Computed values

r²SCAN run on NaCu3Pb5 (P6/mmm) finished: total magnetic moment per formula unit = 0.00 μB
r²SCAN run on YRe₂BC (Cmcm) finished: total magnetic moment per formula unit = 0.00 μB
r²SCAN run on TmNiGa₄ intermetallic (Cmcm) (remark: 4f moments left out) finished: total magnetic moment per formula unit = 0.00 μB
r²SCAN run on BaZnSb (barium zinc antimonide) (P6̄2m) finished: total magnetic moment per formula unit = 0.00 μB
r²SCAN run on SrAgCuSiTe₄ (P3₁) finished: total magnetic moment per formula unit = 0.00 μB
r²SCAN run on K₂Si₅S₁₁ (P1) finished: total magnetic moment per formula unit = 0.00 μB
r²SCAN run on BaThAt₆ (P2₁) finished: total magnetic moment per formula unit = 0.00 μB
vdW-DF-cx run on rhombohedral lead zirconate (R3c) finished: total magnetic moment per formula unit = 0.00 μB